Simulation summary

rhombohedral BiFeO₃ (space group R3c, No. 161), sheared by +4.5% between the [1-100] and [0001] axes
functional: r2SCAN
remark: doubtful
directionally averaged hole effective mass (harmonic mean): 1.287 m₀

C₁₆H₁₅NO₂S (space group P-1, No. 2)
functional: r2SCAN+rVV10
E above hull: 177 meV per atom
cohesion energy: 5.04 eV per atom
crystallographic density D_x: 1.47 g/cm³